Simulation summary

ullmannite-type IrBiTe was studied in DFT-r2SCAN, where its upper limit of the phonon spectrum equals 192 cm⁻¹, its highest LO phonon frequency at Γ equals 192 cm⁻¹, its average phonon frequency equals 132 cm⁻¹, its Debye temperature from the first moment of the phonon density of states equals 254 K, its largest phonon DOS gap equals 0 cm⁻¹ and its ZPE equals 24.6 meV atom⁻¹.
tetragonal Ga₂MnSe₄ in I-42m, tetragonal was studied in DFT-r2SCAN, where its upper limit of the phonon spectrum equals 290 cm⁻¹, its highest LO phonon frequency at Γ equals 287 cm⁻¹, its average phonon frequency equals 157 cm⁻¹, its Debye temperature from the first moment of the phonon density of states equals 302 K, its largest phonon DOS gap equals 16 cm⁻¹ and its ZPE equals 29.3 meV atom⁻¹.